We ran DFT (r2SCAN) on orthorhombic CuNaNd2S4 (space group Cmcm) and found that its splitting of the top two valence bands is 0.03 eV.
When orthorhombic Cu2NaNbS4 (space group Ama2) is calculated with DFT (r2SCAN), the splitting of the top two valence bands is 0.00 eV.
We ran r2SCAN+rVV10 on RbKGeS3 (space group C2/m) and found that its splitting of the top two valence bands is 0.02 eV.
When triclinic Na2O7Se2 (space group P-1) is calculated with DFT (r2SCAN), the splitting of the top two valence bands is 0.04 eV.
When tetragonal CaCr2O8Sr (space group I-4m2) is calculated with DFT (r2SCAN), the splitting of the top two valence bands is 0.01 eV.
When tetragonal Ag2F6Pt (space group P4_2/mnm) is calculated with DFT (r2SCAN), the splitting of the top two valence bands is 0.00 eV.
We ran DFT (r2SCAN) on tetragonal Cs3H5Pd (space group P4/mbm) and found that its splitting of the top two valence bands is 0.78 eV.
When monoclinic AgBr8KY2 (space group P2/m) is calculated with r2SCAN+rVV10, the splitting of the top two valence bands is 0.53 eV.
When monoclinic AlGe3KO8 (space group Cm) is calculated with DFT (r2SCAN), the splitting of the top two valence bands is 0.27 eV.
When rhombohedral Br8K3PbRb3 (space group R-3m) is calculated with r2SCAN+rVV10, the splitting of the top two valence bands is 0.68 eV.
We ran r2SCAN+rVV10 on triclinic C28H34N4 (space group P-1) and found that its splitting of the top two valence bands is 0.14 eV.
When K4MgH6 (space group P4/mnc) is calculated with DFT (r2SCAN), the splitting of the top two valence bands is 0.00 eV.
We ran DFT (r2SCAN) on Li4Hf3S8 (space group R-3m) and found that its splitting of the top two valence bands is 0.00 eV.
When 2H-MoTe2 (space group P6_3/mmc) is calculated with r2SCAN+rVV10, the splitting of the top two valence bands is 0.04 eV.
We ran DFT (r2SCAN) on rhombohedral AsMgNTh (space group R-3m) and found that its splitting of the top two valence bands is 0.00 eV.
When rhombohedral AsF6K (space group R-3) is calculated with DFT (r2SCAN), the splitting of the top two valence bands is 0.06 eV.
When triclinic HfO4Rb4 (space group P-1) is calculated with DFT (r2SCAN), the splitting of the top two valence bands is 0.00 eV.
When rhombohedral IMgSbSr (space group R-3m) is calculated with r2SCAN+rVV10, the splitting of the top two valence bands is 0.00 eV.
We ran DFT (r2SCAN) on monoclinic Al2MgO6Te (space group C2/c) and found that its splitting of the top two valence bands is 0.00 eV.
When tetragonal Hf2Ni4Sb4Zr (space group I-42m) is calculated with DFT (r2SCAN), the splitting of the top two valence bands is 0.00 eV.
When monoclinic HoLaPdSe3 (space group P2_1/m) is calculated with DFT (r2SCAN), the splitting of the top two valence bands is 0.29 eV.
When cubic CaKNaSn (space group F-43m) is calculated with DFT (r2SCAN), the splitting of the top two valence bands is 0.00 eV.
We ran r2SCAN+rVV10 on triclinic C16H26Cl2N4O4Pt (space group P-1) and found that its splitting of the top two valence bands is 0.14 eV.
We ran r2SCAN+rVV10 on monoclinic Cs3Ho2LaSe6 (space group C2/m) and found that its splitting of the top two valence bands is 0.00 eV.
When monoclinic C6H2BrF3 (space group Pc) is calculated with r2SCAN+rVV10, the splitting of the top two valence bands is 0.00 eV.
When KLaPo2 (space group R-3m) is calculated with r2SCAN+rVV10, the splitting of the top two valence bands is 0.00 eV.
We ran DFT (r2SCAN) on cubic PdSSn (space group P2_13) and found that its splitting of the top two valence bands is 0.20 eV.
We ran DFT (r2SCAN) on wurtzite-derived orthorhombic N2SnZn (space group Pna2_1) and found that its splitting of the top two valence bands is 0.00 eV.
When LaScO3 (space group R-3c) is calculated with DFT (r2SCAN), the splitting of the top two valence bands is 0.27 eV.
When LaAgZnAs2 (space group P3m1) is calculated with DFT (r2SCAN), the splitting of the top two valence bands is 0.00 eV.
We ran DFT (r2SCAN) on Na15SnGe8P (space group Cmcm) and found that its splitting of the top two valence bands is 0.52 eV.
We ran r2SCAN+rVV10 on orthorhombic HgMgSe2 (space group Pmn2_1) and found that its splitting of the top two valence bands is 0.19 eV.